At the GGA-PBEsol level, Co2Cu (I4/mmm, #139) shows a unit cell volume of 64.29 Å³ and a number of formula units Z of 2.
At the r²SCAN level, V6Si2AsSe6 (P1) shows a unit cell volume of 287.7 Å³ and a number of formula units Z of 1.
At the r²SCAN level, SrSn3S4 (R3, #146) shows a unit cell volume (hexagonal axes, 24 atoms) of 654.5 Å³ and a volume per atom of 27.27 Å³.
At the HSEsol level, CsAgPdCl6 (F-43m) shows a unit cell volume of 969.1 Å³ and a number of atoms in the cell of 36.